First-principles data

formula; symmetry; theory; remark; result
InGa2; I4/mmm; HSE12s; doubtful: the k-mesh, or the interpolation on it, may be too coarse; unit cell volume (Z = 2) 128.4 Å³
monoclinic N18 Rb5 Ti12; P2/m; r²SCAN; -; "unit cell volume 441.7 Å³; number of formula units Z 1"
tetragonal Cs2 I1 N3; P4/mbm; r²SCAN+D3(BJ); -; unit cell volume (12 atoms) 357.7 Å³
orthorhombic As1 Ga1 In1 P1; Pmm2; PBEsol; -; "unit cell volume 95.75 Å³; number of formula units Z 1"
rhombohedral N3 Ra5; R-3m; r²SCAN+rVV10; -; "unit cell volume (hexagonal axes) 816.2 Å³; number of atoms in the cell 24; volume per atom 34.01 Å³"
K2WAgCl6; Fm-3m; PBEsol; -; "unit cell volume 1010 Å³; number of formula units Z 4"
rhombohedral Pb1 Te2 Zn1; R-3m; SevenNet-0 (machine-learned potential); -; "unit cell volume (hexagonal axes, Z = 3) 352.6 Å³; volume per atom 29.38 Å³"
rhombohedral In2 S1 Se1 Te1; R3m; optB88-vdW; -; "unit cell volume (hexagonal axes) 415.0 Å³; number of atoms in the cell 15"